We ran DFT-r2SCAN on orthorhombic RuSbTc5 (Pbcm) (nonmagnetic calculation) and found that its average volume per atom is 16 Å³ per atom.